compound, space group, method, hydrostatic pressure coefficient of the energy gap [meV/GPa], calculated band gap volume deformation potential [eV], calculated volume deformation potential of the minimum direct band gap [eV], inverse volume compressibility [GPa]
Y₂Te₂S, Ibam, r2SCAN+rVV10, -77.7, 4.54, 7.35, 58.5